Calculated properties

According to r²SCAN, the (100) surface plane of B2Co9Si4 (I-42m, No. 121) (top layer 2 Co, then 2 Si) has a Δz of surface Co (positive away from the slab center) of -0.11 Å.
At the r2SCAN+rVV10 level, the 119Sn Mössbauer spectrum of Ba5SnTe6 (C2/m, No. 12) shows an isomer shift (IS) at the Sn site relative to CaSnO3 or SnO2 of 3.83 mm/s, a quadrupole splitting ΔE_Q of Sn of 0.01 mm/s, a V_zz at the Sn nucleus of -0.128 ×10²¹ V/m² and an EFG asymmetry parameter η at the Sn site of 0.25.